Simulation summary

formula & theory & remark & result \\
\hline
TaC(100) [Fm-3m]/Hf(0001) [P6_3/mmc] interface & r²SCAN+rVV10 & - & ideal work of separation 3.68 J/m²; closest atomic contact across the interface 2.25 Å; junction contact potential -0.971 eV \\
PrPt2(111) [Fd-3m]/WC(10-10) [P-6m2] interface & r²SCAN+rVV10 & - & ideal work of separation 3.44 J/m²; closest atomic contact across the interface 2.05 Å; junction contact potential -1.89 eV \\
Pm-3m KMgF3(110) on Cmc21 Sr2Nb2O7(010) & r²SCAN+rVV10 & - & ideal work of separation 0.811 J/m²; closest atomic contact across the interface 2.39 Å; interface dipole -0.324 eV \\
AlB2(10-11) [P6/mmm]/CuS2(110) [Pa-3] interface, fit 2 & r²SCAN+rVV10 & - & ideal work of separation 1.66 J/m²; closest atomic contact across the interface 1.87 Å; junction contact potential -1.17 eV \\
MgSb2O6(100) [P4_2/mnm]/CdTe(100) [F-43m] interface & r²SCAN+rVV10 & - & ideal work of separation 0.627 J/m²; closest atomic contact across the interface 2.31 Å; interface dipole 0.824 eV \\
CoGe2(201) [Cmce]/NdS(100) [Fm-3m] interface & r²SCAN+rVV10 & - & ideal work of separation 1.58 J/m²; closest atomic contact across the interface 2.71 Å; junction contact potential 2.47 eV \\
TiAl(110) [P4/mmm]/Ga2Se3(010) [Cc] interface & r²SCAN+rVV10 & this method failed a lab check: work of separation & ideal work of separation 1.45 J/m² \\
W(110) on CaO(001) (rock salt structure) & r²SCAN+rVV10 & this method failed a lab check: a work of adhesion's change between two substrates & ideal work of separation 1.12 J/m²; W_ad (capped at 2γ_metal) 1.12 J/m²; wetting angle θ 136 ° \\
MgPd(100) [Pm-3m]/HfZrO4(001) [P2_1] [ferroelectric hafnia (100)] interface & r²SCAN+rVV10 & this method failed a lab check: work of separation & ideal work of separation 1.31 J/m² \\
CuAu(101) on WO3(001) (monoclinic tungsten trioxide structure) & r²SCAN+rVV10 & this method failed a lab check: a work of adhesion's change between two substrates & ideal work of separation 0.660 J/m²; W_ad (capped at 2γ_metal) 0.661 J/m²; wetting angle θ 122 ° \\
P63/mmc Mg(0001) on Pnnm FeAs2(010) & r²SCAN+rVV10 & this method failed a lab check: work of separation & ideal work of separation 1.42 J/m² \\
TaBO4(110) [I4_1/amd]/GaN(110) [F-43m] interface & r²SCAN+rVV10 & - & ideal work of separation 1.98 J/m²; closest atomic contact across the interface 1.88 Å; interface dipole 1.00 eV \\
AcOCl(001) [P4/nmm]/CdSnP2(100) [I-42d] interface & r²SCAN+rVV10 & - & ideal work of separation 0.330 J/m²; closest atomic contact across the interface 3.20 Å; interface dipole 0.118 eV \\
F-43m BAs(110) on Cmcm TlI(010) & r²SCAN+rVV10 & - & ideal work of separation 0.32 J/m²; closest atomic contact across the interface 2.40 Å; interface dipole 1.41 eV \\
Pb(111)/N-terminated ε-TaN-type TaN(11−21) interface & r²SCAN+rVV10 & - & ideal work of separation 1.14 J/m²; W_ad (capped at 2γ_metal) 0.93 J/m²; wetting angle θ 0 °; interfacial separation 2.06 Å \\
P63/mmc Hf(0001) on R3m KNO3(11-20) & r²SCAN+rVV10 & this method failed a lab check: work of separation & ideal work of separation 6.37 J/m² \\
MgO(100) [Fm-3m]/Ca4As2O(001) [I4/mmm] interface & r²SCAN+rVV10 & - & ideal work of separation 0.607 J/m²; closest atomic contact across the interface 2.47 Å; interface dipole -0.639 eV \\
CdSe(10-10) [P6_3mc]/SnO2(110) [P4_2/mnm] interface & r²SCAN+rVV10 & - & ideal work of separation 1.19 J/m²; closest atomic contact across the interface 2.18 Å; interface dipole -0.909 eV \\
Pnma SrRuO3(010) on P-4m2 InGaP2(001) [zincblende (100)] & r²SCAN+rVV10 & this method failed a lab check: work of separation & ideal work of separation 2.04 J/m² \\
V8N(100) [P4_2/mnm]/KNdTe2(10-11) [R-3m] interface & r²SCAN+rVV10 & this method failed a lab check: work of separation & ideal work of separation 1.58 J/m² \\
PrCd(110) [Pm-3m]/Ca3VN3(001) [Cmcm] interface & r²SCAN+rVV10 & this method failed a lab check: work of separation & ideal work of separation 1.54 J/m² \\
ZrSe3(001) [P2_1/m]/YNiBi(110) [F-43m] interface & r²SCAN+rVV10 & - & ideal work of separation 1.23 J/m²; closest atomic contact across the interface 2.39 Å \\
F-43m LiAlSi(110) on C2/c Ba2ZnO3(010) & r²SCAN+rVV10 & - & ideal work of separation 0.53 J/m²; closest atomic contact across the interface 1.78 Å; interface dipole 1.39 eV \\
TiAl(101) on SnO2(100) (rutile structure) & r²SCAN+rVV10 & the interface didn't stay intact; this method failed its lab check & ideal work of separation 4.12 J/m²; W_ad (capped at 2γ_metal) 4.09 J/m²; wetting angle θ 0 ° \\
ZnSiAs2(101) [I-42d]/AgGaS2(101) [I-42d] interface & r²SCAN+rVV10 & - & work of separation W_sep 1.07 J/m²; minimum atom–atom separation across the interface 2.30 Å \\
RuAl(110)/KCl(001) interface & r²SCAN+rVV10 & this method failed a lab check: a work of adhesion's change between two substrates & ideal work of separation 0.44 J/m²; W_ad (capped at 2γ_metal) 0.44 J/m²; wetting angle θ 147 ° \\
Pnma PtSi(011) on Im-3m W(110) & r²SCAN+rVV10 & - & ideal work of separation 3.74 J/m²; closest atomic contact across the interface 2.41 Å; junction contact potential -0.00237 eV \\
stack of two ZrTe3 monolayers & r²SCAN+rVV10 & this method failed a lab check: work of separation & W_sep 0.376 J/m² \\
LaAsTe(101) [Pnma]/BaTe3(100) [P-42_1m] interface & r²SCAN+rVV10 & - & ideal work of separation 0.42 J/m²; closest atomic contact across the interface 3.22 Å; interface dipole -1.07 eV \\
Fe3Si(111) [Fm-3m]/MoSe2(0001) [P6_3/mmc] interface & r²SCAN+rVV10 & this method failed a lab check: work of separation & ideal work of separation 1.31 J/m² \\
Ti8C5(01-15) [R-3m]/NbAs(101) [I4_1md] interface & r²SCAN+rVV10 & - & ideal work of separation 2.67 J/m²; closest atomic contact across the interface 2.17 Å; junction contact potential -0.65 eV \\
Pnma HfSi(110) on P63/mmc MoTe2(0001) & r²SCAN+rVV10 & this method failed a lab check: work of separation & ideal work of separation 0.676 J/m² \\